Simulation summary

Crystal & Space group & Functional & Remark & Result \\
\hline
trigonal NiCo$_2$Si$_2$ & P3m1 & PET-OMat-S (machine-learned potential) & - & cell volume 127.4 Å³; number of formula units Z 2 \\
monoclinic InPt$_2$F$_8$ & C2/m & r2SCAN meta-GGA & - & unit cell volume 335.4 Å³; number of formula units Z 2 \\
tetragonal MgO & P4$_2$/mnm & SCAN+rVV10 & - & volume of the unit cell (8 atoms) 97.31 Å³ \\
LaFe3B4O12 & R32 & SevenNet-0 (machine-learned potential) & not the ground state & unit cell volume (hexagonal axes, 60 atoms) 634.3 Å³ \\
hexagonal SnCuLu & P6$_3$/mmc & r2SCAN meta-GGA & - & unit-cell volume (6 atoms) 122.9 Å³ \\
Sr2CuWO6 & C2/m & r2SCAN meta-GGA & - & unit cell volume (Z = 2) 251.8 Å³ \\
tetragonal SnCo$_8$ & I4/mmm & r2SCAN meta-GGA & - & unit cell volume 213.3 Å³; number of formula units Z 2 \\
tetragonal CaBa$_4$S$_5$ & I4/mmm & DFT (PBEsol) & - & unit cell volume 602.3 Å³; number of formula units Z 2 \\
tetragonal ordered WGe$_{0.5}$Si$_{1.5}$ & P4/mmm & HSE06 hybrid DFT & - & volume of the conventional unit cell (12 atoms) 165.0 Å³ \\
triclinic LiS$_8$ & P-1 & SCAN+rVV10 & - & volume of the conventional unit cell 187.7 Å³; number of atoms in the cell 9 \\
hafnium molybdenum tin selenide (HfMoSn$_3$Se$_{10}$) & Cm & rev-vdW-DF2 & - & cell volume V (30 atoms) 766.1 Å³ \\
monoclinic C$_6$H$_6$Cl$_2$N$_2$OPd & P2$_1$/c & r²SCAN+rVV10 & - & unit cell volume 848.9 Å³; number of atoms in the cell 72 \\